Computed values

Within r²SCAN with hybrid band edges, a film of amorphous Al0.6Ga0.4O1.5 on single-layer MoS2 (remark: a learned potential made the glass; this method failed its lab check) is found to have a conduction band offset (CBO, barrier for electrons) of 1.275 eV and a valence band offset (VBO, barrier for holes) of 2.723 eV.
Within r²SCAN with HSE06 band edges, Ru on top of CdSe(10-10) (remark: this method failed a lab check: a barrier's change between two contacts on one III–V crystal; this method failed a lab check: a barrier's change between two nitrides or other such compounds on Si or Ge) is found to have an Ec − EF at the interface of -0.27 eV and an EF − Ev at the interface of 1.69 eV.
Within r²SCAN with HSE06 band edges, YGa2 on top of ZnTe(001) (remark: this method failed its lab check) is found to have an Ec − EF at the interface of 0.37 eV and an EF − Ev at the interface of 1.59 eV.
P63/mmc Ho(0001) on Fm-3m BaSe(100) was studied in r²SCAN+rVV10 with HSE06 band edges (remark: this method failed a lab check: a barrier's change between two metals on one substrate; 4f levels left out), where its Ec − EF at the interface equals 0.0656 eV and its EF − Ev at the interface equals 2.60 eV.
TiGe2 on top of Si(111) was studied in r²SCAN with HSE06 band edges, where its Ec − EF at the interface equals 0.33 eV and its EF − Ev at the interface equals 0.79 eV.
Within r²SCAN+rVV10 with HSE06 band edges, a film of monoclinic TaSb2(001) on hexagonal ZnO(11-20) (remark: this method failed a lab check: a barrier's change between two metals on one substrate) is found to have an Ec − EF at the interface of -0.0313 eV and an EF − Ev at the interface of 2.55 eV.
a Bi(0001) coating on lithium metasilicate-type Li2SiO3(100) was studied in r²SCAN+rVV10 with HSE06 band edges, where its Ec − EF at the interface equals 4.07 eV.
ScGa2 on top of GaAs(001) was studied in r²SCAN with HSE06 band edges (remark: this method failed its lab check), where its Ec − EF at the interface equals 0.47 eV and its EF − Ev at the interface equals 0.76 eV.
Within r²SCAN+rVV10 with HSE06 band edges, a Ni(111) coating on scheelite-type PbWO4(101) is found to have an Ec − EF at the interface of 2.00 eV.
Within r²SCAN with HSE06 band edges, TaSi2 on top of CdS(0001) (remark: this method failed a lab check: a barrier's change between two contacts on one III–V crystal; this method failed a lab check: a barrier's change between two nitrides or other such compounds on Si or Ge) is found to have an Ec − EF at the interface of 0.0310 eV and an EF − Ev at the interface of 2.13 eV.
Within r²SCAN+rVV10 with HSE06 band edges, the Rh(100)/single-layer α-In2Se3 (octahedral In down) junction (remark: the sheet didn't stay whole; this method failed a lab check: a barrier's change between two contacts, against spectra) is found to have an Ec − EF at the interface of -0.109 eV and an EF − Ev at the interface of 1.65 eV.
Within r²SCAN+rVV10 with HSE06 band edges, a film of hexagonal V2AlC(0001) on orthorhombic Si2CN4(100) (remark: this method failed a lab check: a barrier's change between two metals on one substrate) is found to have an Ec − EF at the interface of 2.64 eV and an EF − Ev at the interface of 3.13 eV.
Within r²SCAN+rVV10 with HSE06 band edges, Fd-3m LiZn(110) on Fd-3m Mg2GeO4(110) (remark: this method failed a lab check: a barrier's change between two metals on one substrate) is found to have an Ec − EF at the interface of 0.90 eV and an EF − Ev at the interface of 4.35 eV.
a film of face-centered cubic Pt(100) on tetragonal PbClF(001) was studied in r²SCAN+rVV10 with HSE06 band edges (remark: this method failed a lab check: a barrier's change between two metals on one substrate), where its Ec − EF at the interface equals 1.53 eV and its EF − Ev at the interface equals 2.76 eV.
VPt2 on top of InAlAs2(001) was studied in r²SCAN with HSE06 band edges (remark: this method failed its lab check), where its Ec − EF at the interface equals 0.69 eV and its EF − Ev at the interface equals 0.67 eV.
amorphous B0.6Sc0.4O1.5 on 4H-SiC was studied in r²SCAN with hybrid band edges (remark: a learned potential made the glass; this method failed a lab check: barrier for electrons), where its conduction band offset (CBO, barrier for electrons) equals 1.767 eV.